Simulation summary

| compound | space group | functional | derivative of the HSE06 energy gap with respect to ln V [eV] | rate of change of the HSE06 band gap with pressure [meV per GPa] |
|---|---|---|---|---|
| rock-salt CaSe | Fm-3m | HSE06, on r²SCAN+rVV10's cells | 2.62 | -48.7 |